Calculations on Mo at the Bi position (MoBi) in orthorhombic Bi4O4Se3 (Amm2, No. 38) with the study of a defect (r2SCAN, along one configuration coordinate) yield a width of the defect's emission band at half its height, at 300 K of 0.50 eV and a defect's Huang-Rhys factor of 19.4.

With PBEsol, we obtain for monoclinic Na2Li2Cd2Se3S (C2, No. 5) (remark: doubtful) a mean electronic relative permittivity of 5.859 and a long-wavelength refractive index (mean over directions) of 2.420.

Calculations on monoclinic Li3Gd(BO3)2 (P2_1/c, No. 14) with r2SCAN yield a vibrational free energy (50 K) of 95 meV/atom, a vibrational free energy (100 K) of 94 meV/atom, a vibrational free energy (200 K) of 88 meV/atom, a vibrational free energy (298 K) of 75 meV/atom, a vibrational free energy (600 K) of 7 meV/atom and a vibrational free energy (1000 K) of -134 meV/atom.

Calculations on the (101) surface of YCrO4 (I41/amd) (ending in Y over 2 O) with r2SCAN yield a work function of 3.3 eV.

With r2SCAN, we obtain for tetragonal Hf2FePtBi2 (I-42d, No. 122) a mean phonon frequency (Hf) of 122 cm-1, a mean phonon frequency (Fe) of 224 cm-1, a mean phonon frequency (Pt) of 120 cm-1 and a mean phonon frequency (Bi) of 114 cm-1.

Calculations on cubic Sr3SnO4 (I-43m, No. 217) with r2SCAN yield an energy of formation of -2.6 eV per atom.

With r2SCAN+rVV10, we obtain for monoclinic Fr2Rb2Cu3AgTe4 (Cm, No. 8) a mean electron mass of 0.13 electron masses.

With r2SCAN+rVV10, we obtain for WF5 (P-1) a net moment of 0.0 μB per atom.

Calculations on trigonal Co2Ni3Cu (P-3m1, No. 164) with r2SCAN yield a resistivity times mean free path along worst axis of 9.69 ×10⁻¹⁶ Ω m² and a spin polarisation of current of 64 %.

With PET-OMat-S (machine-learned potential), we obtain for tetragonal ZnHfN2 (I-42d, No. 122) (remark: without LO-TO splitting) a top optical phonon of 733 cm⁻¹.

With PBEsol, we obtain for hexagonal CrN (P6_3mc, No. 186) (on the lattice of MoN) (remark: doubtful) a net moment of 0.0 μB per atom.

Calculations on MnCrTeO6 (P21212) with r2SCAN+U+rVV10 yield a barrier to sliding of 19.44 meV/Å² and a barrier to sliding, at the harder gap if there are two of 19.44 meV/Å².

Calculations on a substitutional Dy impurity at the Ge site in chalcopyrite BeGeN2 with r2SCAN with HSE06 band edges (remark: further charges may be stable; 4f levels left out) yield a transition level above valence band (0/-1) of 1.13 eV and a transition level below conduction band (0/-1) of 3.33 eV.

Calculations on orthorhombic RbCaBr3 (Pnma, No. 62) with r2SCAN+rVV10 yield a density of 3.71 g/cm³, an energy above competing phases of -30 meV/atom and a cohesive energy of 3.72 eV/atom.

With the learned potential PET-MAD, at its own relaxed structure and not DFT's, we obtain for monoclinic BaBi2 (P2_1/m, No. 11) a volume in a learned potential, at its own relaxed structure of 38.23 Å³ per atom, a formation energy in a learned potential, at its own relaxed structures of -0.817 eV per atom and an energy above rivals in a learned potential, at its own relaxed structures of -16 meV per atom.

With rVV10, we obtain for the (110) surface of orthorhombic Bi2SeO6 (Ccce, No. 68) (10.7 Å film) a surface ionization energy of 6.7 eV.

Calculations on Sr5SnGe2 (I4/mcm) with r2SCAN yield a sunlight absorbed by an opaque piece of 58 %, a daylight through a 10 nm film of 24 %, a width of hyperbolic range of 0.00 eV and a mean interband ε2 from 800 to 2500 nm of 6.8.

Calculations on bct In(101) on orthorhombic LaScO3(001) with r2SCAN+rVV10 (remark: this method failed a lab check: work of separation) yield a work of separation of 0.747 J/m².

Calculations on monoclinic TlGaBr3 (P2_1/c, No. 14) with r2SCAN+rVV10 yield a volume of 33 Å³ per atom.

Calculations on YHfNi2P2 (P63/mmc) with r2SCAN yield an interband ε2 (0.5 eV) of 24, an interband ε2 (0.75 eV) of 18, an interband ε2 (1 eV) of 14, an interband ε2 (1.25 eV) of 14, an interband ε2 (1.5 eV) of 18 and an interband ε2 (2 eV) of 11.

With HSE06, we obtain for cubic Ba2LuTcO6 (Fm-3m, No. 225) a calculated least direct gap of 1.44 eV.

With r2SCAN+D4, we obtain for tetragonal Ca4SbTe2Cl (I4/mmm, No. 139) a calculated band gap of 1.5 eV.

Calculations on hexagonal LaAl2 (P6/mmm, No. 191) with r2SCAN yield a density of 4.15 g/cm³, a cohesive energy of 4.22 eV/atom and a states at Fermi level of 0.525 per eV per atom. Experimentally, LaAl2 (Fd-3m) has a density of 4.74 g/cm³ (X-ray density).

With r2SCAN, we obtain for monoclinic Hf4Rh2In5 (P2/m, No. 10) a width of hyperbolic range of 0.00 eV and a mean interband ε2 from 800 to 2500 nm of 40.